Calculated properties

formula & symmetry & system & functional & remark & transition level above valence band (0/-1) [eV] & transition level below conduction band (0/-1) [eV] \\
\hline
SrSnTeO6 & P312 & Sn-site Al & DD-RSH-CAM & further charges may be stable & 2.86 & 3.78 \\